Sr3BiO6 in R-3 (+1% uniaxial strain along [0001], other dimensions held) was studied in r2SCAN, where its elastic strain energy equals 0.403 meV atom⁻¹ and its uniaxial stress (+ tensile, − compressive) equals 1.082 GPa. Ti2Nb4Mo8AlAg in C2/m (+1.6% uniaxial strain along [100]) was studied in MACE-MPA-0 (machine-learned potential), where its elastic strain energy equals 1.630 meV atom⁻¹ and its uniaxial stress (+ tensile, − compressive) equals 1.917 GPa. wurtzite SiC (-4.5% strain along [0001], no Poisson relaxation) was studied in AM05, where its elastic strain energy equals 37.77 meV atom⁻¹ and its uniaxial stress (+ tensile, − compressive) equals -26.37 GPa. Within r2SCAN, In₃GaP₃Sb in R3m (+3% strain along [1-100], no Poisson relaxation) is found to have an elastic strain energy of 8.415 meV atom⁻¹ and a uniaxial stress (+ tensile, − compressive) of 3.319 GPa.